DFT-r2SCAN run on monoclinic RbAm(NH2)3 (C2/c) finished: mean Bader charge (Rb) = 0.81 e, mean Bader charge (Am) = 1.62 e, mean Bader charge (N) = -1.38 e, mean Bader charge (H) = 0.29 e
DFT-HSE06 run on cubic CaLaAg2 (Fm-3m) finished: density of states within about 0.2 eV of the Fermi level = 0.749 states/eV per atom, mean Fermi velocity = 4.973 10⁵ m/s
DFT-r2SCAN run on rhombohedral Mg2BiN (R-3m) finished: bulk modulus = 76 GPa
r2SCAN with HSE06's shift run on amorphous Sn45Zn34In21 oxide (remark: a learned potential made the glass) finished: refractive index at 633 nm = 2.087
r2SCAN+rVV10 run on LiTaO3(11−20)/V(110) interface (remark: this method failed a lab check: a work of adhesion's change between two substrates) finished: work of separation = 2.77 J/m², work of adhesion (at most twice the metal's surface energy) = 2.77 J/m², contact angle = 93.0 degrees
DFT-r2SCAN run on orthorhombic InN (Pbam) finished: shear modulus = 52 GPa, Young's modulus = 138 GPa
DFT-r2SCAN run on tetragonal BaPdPtGa2 (I-4m2) finished: electrons per atom (filled shells, Ba 5p) = 5.9, band centre from the Fermi level (filled shells, Ba 5p) = -13.58 eV, electrons per atom (filled shells, Pd 4d) = 9.3, band centre from the Fermi level (filled shells, Pd 4d) = -3.31 eV, electrons per atom (filled shells, Pt 5d) = 9.0, band centre from the Fermi level (filled shells, Pt 5d) = -3.44 eV
DFT-r2SCAN run on orthorhombic UPdGe (Pnma) finished: shear modulus = 46 GPa, Young's modulus = 119 GPa